Ga3SiCP3 (#6)
functional: PET-OMat-S (machine-learned potential)
bulk modulus: 93 GPa